{"compound": "monoclinic BaSiSe3(001) surface", "space_group": "C2/m", "system": "21.3 Å film", "method": "r²SCAN+SOC", "remark": "doubtful: it includes the strain energy of another functional's geometry", "E_surf [J m-2]": 0.16}
{"compound": "SrAg4", "space_group": "I4/mmm", "system": "(100) surface, 8.6 Å film", "method": "PBEsol", "E_surf [J m-2]": 0.80}
{"compound": "orthorhombic Nb3C2(103) surface", "space_group": "Fddd", "method": "r²SCAN", "E_surf [J m-2]": 2.18}
{"compound": "tetragonal ordered Ta2Ge0.5Si0.5(101) surface", "space_group": "P4/mcc", "system": "7.9 Å film", "method": "r²SCAN", "E_surf [J m-2]": 2.50}
{"compound": "tetragonal Nb2RuRh4Pt(110) surface", "space_group": "I4/mmm", "method": "r²SCAN", "E_surf [J m-2]": 2.77}
{"compound": "rhombohedral Ti4C2ON(01-18) surface", "space_group": "R-3m", "method": "r²SCAN", "E_surf [J m-2]": 1.58}
{"compound": "rhombohedral MoAs2Te2(10-17) surface", "space_group": "R3m", "method": "r²SCAN+rVV10", "remark": "may be polar", "E_surf [J m-2]": 0.85}
{"compound": "Mg3Y3CuGe2", "space_group": "P-62m", "system": "(10-10) surface, 18.6 Å film", "method": "PET-MAD-S 1.6 (machine-learned potential)", "E_surf [J m-2]": 1.30}